First-principles data

According to DFT (PBEsol), Ba2InSbO6 [R-3] has a conventional cell volume (hexagonal axes) of 427.9 Å³ and a number of atoms in the cell of 30.
According to optB88-vdW, Cu2HgGeTe2S2 [Fmm2] has a volume of the unit cell (Z = 4) of 797.2 Å³.
According to vdW-DF3-opt1, ordered ZnS0.25Se0.25Te0.5 [I-42m] has a cell volume V of 389.9 Å³, a number of atoms in the cell of 16 and a volume per atom of 24.37 Å³.
According to PET-MAD-S 1.6 (machine-learned potential), wurtzite MgSe has a unit cell volume of 105.6 Å³ and a number of atoms in the cell of 4.
According to DFT-LDA, TaSe2 [P63/mmc] has a cell volume of 125.2 Å³ and a number of formula units Z of 2.
According to DFT (PBEsol), Fe3B [Pnma] has a volume of the conventional unit cell of 147.8 Å³ and a number of formula units Z of 4.
At the r2SCAN meta-GGA level, CuAgGa4As2S4 [C222] shows a unit cell volume of 503.3 Å³ and a number of formula units Z of 2.
According to MACE-MPA-0 (machine-learned potential), CuGaTi2S6 [P4/mmm] has a volume of the conventional unit cell (10 atoms) of 202.7 Å³ and a volume per atom of 20.27 Å³.
According to r2SCAN+rVV10, KTlSe2 [I4/mcm] has a unit cell volume of 455.8 Å³, a number of atoms in the cell of 16 and a volume per atom of 28.49 Å³.
At the r2SCAN meta-GGA level, Hf2ZrSiO8 [Cmmm] shows a unit cell volume (Z = 2) of 270.2 Å³ and a volume per atom of 11.26 Å³.
At the r2SCAN meta-GGA level, CaLaZn10 [Pmmm] shows a unit-cell volume (12 atoms) of 209.5 Å³ and a volume per atom of 17.46 Å³.
At the DFT (PBE) level, Cu3Au-type TaIr3 shows a unit-cell volume (Z = 1) of 60.25 Å³.
According to r2SCAN meta-GGA, LaNiIrAs2 [P4/nmm] has a unit cell volume of 181.5 Å³, a number of formula units Z of 2 and a volume per atom of 18.15 Å³.
According to PBE+D3(BJ), SnSiO4 [C2] has a unit-cell volume of 418.1 Å³ and a number of formula units Z of 4.
At the OFR2 level, Cu2Al2Se3Te [C2] shows a cell volume of 361.3 Å³ and a number of formula units Z of 2.
At the DFT (PBE) level, Sc4AlN5 [R-3m] shows a cell volume (hexagonal axes) of 327.7 Å³ and a number of formula units Z of 3.